When SrGa (Pm-3m) is calculated with r2SCAN meta-GGA, the atomic volume is 29.6 Å3/atom.
When LiLuO₂ (No. 141) is calculated with HSE06 hybrid DFT, the calculated band gap is 5.89 eV.